Calculated properties

Compound & Symmetry & Case & Functional & Remark & Seebeck coefficient at 300 K (doping 1e+18 per cm³) [μV/K] & Seebeck coefficient at 300 K (doping 1e+19 per cm³) [μV/K] & Seebeck coefficient at 300 K (doping 1e+20 per cm³) [μV/K] & Seebeck coefficient at 300 K (doping 1e+21 per cm³) [μV/K] \\
\hline
K2PtTe2 & Immm & electrons & HSE06+SOC & - & -575 & -377 & -183 & -34 \\
NiP (nickel monophosphide) & Pbca, no. 61 & n-type conduction & r²SCAN+SOC & The undoped crystal's own electrons and holes change the coefficient by 10 μV/K or more up to 10²¹ per cm³ at 300 K, up to 10²¹ at 600 K and up to 10²¹ at 900 K, and the second set's often at heavier doping and lower temperature too. Those values hang on the overlap, and on giving electrons and holes the same relaxation time. r2SCAN can close a real gap. HSE06 gives these bands no gap & -4 & -4 & -5 & -8 \\
ZnSnTeO6 & P321 & holes & HSE06+SOC & - & 709 & 512 & 321 & 158 \\
Sr2PdF6 & Cmce & holes & r²SCAN+SOC & The holes are so heavy that they may hop rather than move in bands, which the calculation assumes & 823 & 625 & 426 & 222 \\